Simulation summary

* Er3RhB4 (space group Pmmm): GGA-PBEsol formation energy -0.7 eV per atom